According to PBEsol, AuHg₂InS₄ (space group #31) has a formation energy of -0.25 eV per atom.